Simulation summary

* Cu₂AmO₂(PO₄)₂ (C2/m): r²SCAN distance to the next valence band of its spin 0.04 eV
* Li2RhCl6 (P21/c): r²SCAN distance to the next valence band of its spin 0.00 eV